Calculated properties

PBE0 run on Bi4O9B2 (P21/c) finished: calculated VBM–CBM gap = 4.8 eV; vs observed: band gap 3.02 eV
DFT (PBEsol) run on ordered Sn0.2Si0.4Ge0.4 (Cm) finished: lowest zone-centre optic mode frequency (negative when imaginary) = 52.50 cm-1
r2SCAN+rVV10 run on MnThPo3 (Cmcm) finished: shear modulus G = 24 GPa, E-modulus = 64 GPa
DFT (r2SCAN) run on ZrAgYS4 (Imma) finished: me* = 0.44 m_e
hybrid DFT (HSE06) run on CsRbSn2O3 (R-3m) finished: calculated Eg (direct) = 1.83 eV, calculated SOC-corrected band gap = 1.74 eV, density = 4.70 g/cm^3, energy above the convex hull of competing phases = 9 meV per atom
DD-r2SCANH run on ZrSe2I2 (C2/m), (001) plane strained biaxially by -1% finished: calculated smallest direct gap = 2.357 eV
AM05 run on AlIn2PAs2 (Pm), -1% [001] uniaxial strain finished: calculated smallest direct gap = 0.591 eV
HSE06 + spin-orbit coupling run on ordered CuIn0.5Ga0.5S2 (I-42m) finished: intrinsic a-axis thermopower at 900 K = -470 uV/K, intrinsic c-axis thermopower at 900 K = -463 uV/K
SevenNet-l3i5 (machine-learned potential) run on LaNi4Si (Cmmm) finished: formation energy per atom = -0.6 eV per atom
DFT-LDA run on ordered Hg0.5Zn0.5Te (I-42d) finished: lowest zone-centre optic mode frequency (negative when imaginary) = 30.35 cm-1
r2SCAN+U run on Fr3PuF7 (Cm) finished: average Bader charge of Fr = 0.94 e, average Bader charge of Pu = 2.76 e, average Bader charge of F = -0.80 e
DFT (r2SCAN) run on SnInPt6 (P4/mmm) finished: cell volume per atom = 16 Å³ per atom
r2SCAN+rVV10 run on Sc4BiTe3 (I4/mmm) finished: Re εr at 633 nm wavelength = 4.0, imaginary part of the relative permittivity at 633 nm = 6.2
DFT (r2SCAN) run on Au3Ag2Cu2 (Cmmm) finished: reflectivity at 450 nm = 55 %, reflectivity at 550 nm = 66 %, reflectivity at 633 nm = 75 %, reflectivity at 650 nm = 78 %
r2SCAN+rVV10 run on Tl3Ba2US6 (C2/m) finished: me*[100] = 1.7 m_e
hybrid DFT (HSE06) run on CrRbP2O7 (P21/c) finished: calculated Eg (direct) = 5.04 eV
r2SCAN+rVV10 with HSE06 band edges run on P6/mmm NbAu2(10-10) on P3221 SiO2(10-10) (remark: this method failed a lab check: a barrier's change between two metals on one substrate) finished: electron Schottky barrier = 3.60 eV, hole Schottky barrier = 4.26 eV
DFT (r2SCAN) run on Ir5Ta4Sb5 (I-4), temperature: 300 K finished: phononic part of the thermal conductivity for heat flow along the crystallographic a axis = 12 W/(m K), lattice thermal conductivity along the b axis = 12 W/(m K), κL along c = 13 W/(m K)
DFT (r2SCAN) run on Ba4GeSb (C2/c) finished: cell volume per atom = 45 Å³ per atom
r2SCAN+rVV10 run on V2O5 (P4/nmm) finished: bulk modulus B = 63 GPa; vs observed: V2O5 (Pmmn): bulk modulus 50 GPa
hybrid DFT (HSE06) run on Na2SiO2(OH)2·4H2O (P-1) finished: calculated Eg (direct) = 6.49 eV, calculated SOC-corrected band gap = 6.41 eV
r2SCAN+rVV10 with HSE06 band edges run on ordered KMgAs0.5P0.5 (P4mm), C atom occupying a P lattice site, Δμ at the growth limit of lowest defect ΔHf finished: formation energy at the VBM for charge state +1 = 2.14 eV, formation energy at the VBM for charge state 0 = 2.35 eV, formation energy at the VBM for charge state -1 = 3.55 eV
DFT (r2SCAN) run on Ga5Pd13 (C2/m) finished: electron occupation of the 4d subshell per palladium atom = 9.3, DOS-weighted average of E − EF over occupied Pd 4d states = -2.92 eV, electron occupation of the 4s subshell per gallium atom = 1.2, DOS-weighted average of E − EF over occupied Ga 4s states = -7.01 eV, electron occupation of the 4p subshell per gallium atom = 2.0, DOS-weighted average of E − EF over occupied Ga 4p states = -3.95 eV
r2SCAN+rVV10 run on IrBrCl3 (Cc) finished: formation energy per atom = -0.6 eV per atom
r2SCAN+rVV10 run on ZrTe0.75S2.25 (P21/m), random solid solution finished: alloy mixing energy E_mix = 47.2 meV per atom, alloy interaction parameter = 0.336 eV per shared site, density = 4.51 g/cm^3, relative volume of mixing ΔV_mix/V_Vegard = 4.1 %
r2SCAN+rVV10 run on P4/mmm MnAl(001) on I-42d ZnSnAs2(100) finished: minimum atom–atom distance between film and substrate = 2.43 Å, interfacial dipole = -0.28 eV
DFT (r2SCAN) run on Np2ErBa3O9 (Cm) finished: net non-4f magnetic moment = 0.00 μB per formula unit
PBEsol+DMFT run on HoCoC (P42/mmc), at 5 GPa finished: maximum dynamically screened moment of a d shell in the paramagnetic state = 0.550 μB, largest equal-time local magnetic moment of any d shell = 1.512 μB, quasiparticle mass enhancement factor m*/mb = 1.986
r2SCAN + spin-orbit coupling run on ordered CdTe0.25Se0.5S0.25 (I-42m), conduction electrons finished: maximum S²σ/τ at 300 K = 1.3 ×10¹⁰ W/(m K² s), maximum S²σ/τ at 600 K = 3.5 ×10¹⁰ W/(m K² s), maximum S²σ/τ at 900 K = 6.3 ×10¹⁰ W/(m K² s)
r2SCAN+rVV10 run on hexagonal Nd(0001)/trigonal TiTe2(0001) interface, lattice match 2 finished: ideal work of separation = 2.03 J/m2, minimum atom–atom distance between film and substrate = 3.13 Å, Φ(Nd) − Φ(TiTe2) = -1.71 eV
r2SCAN+rVV10 run on In2(N2H6)F8·2H2O (P-1) finished: average phonon frequency of the N atoms = 743 cm-1, average phonon frequency of the H atoms = 1733 cm-1, average phonon frequency of the In atoms = 177 cm-1, average phonon frequency of the O atoms = 458 cm-1, average phonon frequency of the F atoms = 271 cm-1
DFT (r2SCAN) run on ordered Sr0.5Ca0.5RhSi (P4mm) finished: principal EFG component Vzz at the Sr site = -4.35 ×10²¹ V/m², ηQ(Sr) = 0.00, unsigned quadrupole coupling constant (QCC) of Sr = 32.1 MHz, highest nuclear quadrupole resonance frequency of strontium = 5.35 MHz, principal EFG component Vzz at the Ca site = -1.01 ×10²¹ V/m², ηQ(Ca) = 0.00